- Be1 Cd1 P4 Si2 (space group No. 82), point defect Cr_Cd, at the chemical potential limit most favorable to the defect: r²SCAN with HSE06 band edges formation energy with the Fermi level at midgap 0.89 eV
- Ba2CaTe3 (barium calcium telluride) (space group No. 164), point defect Eu_Ca, at the chemical potential limit most favorable to the defect: r²SCAN+rVV10 with HSE06 band edges formation energy with the Fermi level at midgap -0.05 eV
- Ba-Mg-Bi compound BaMg2Bi2 (space group No. 164), point defect Er_Ba, at the chemical potential limit most favorable to the defect: r²SCAN+rVV10 with HSE06 band edges formation energy with the Fermi level at midgap 0.46 eV
- Ag2 In2 Se3 Te1 (space group No. 5), point defect V_Ag, at the chemical potential limit most favorable to the defect: r²SCAN+rVV10 with HSE06 band edges formation energy with the Fermi level at midgap 0.41 eV